Computed values

Within r²SCAN, Bi6MgNb3O18 in P1 is found to have an electron effective mass m_n* (density of states) of 3.3 mₑ, an electron effective density of states (Nc) at 300 K of 1.5e+20 cm⁻³, a gap to the next-higher conduction band in the same spin channel of 2.31 eV, a spin splitting between the conduction band edges of 2.31 eV, an effective mass of holes of 4.5 mₑ and a density of states effective mass of holes of 5.3 mₑ.
Within PET-OMat-S (machine-learned potential), Na3LaAc2Te6 in C2/m is found to have a V/N of 36.7 Å³/atom.